When cubic lithium chloride (LiCl) (#216) is calculated with r²SCAN, the calculated density is 1.72 g/cm3, the ΔE vs. competing phases is 6 meV/atom and the cohesive energy E_c is 3.50 eV/atom. In the lab, LiCl (Fm-3m) shows a density of 2.07 g/cm³ (theoretical density) and a cohesive energy of 3.65 eV per atom (from formation heats).
We ran r²SCAN on Tl2CaO4 (Cmcm) and found that its Bader partial charge averaged over Tl sites is 1.54 e, its Bader partial charge averaged over Ca sites is 1.61 e and its Bader partial charge averaged over O sites is -1.17 e.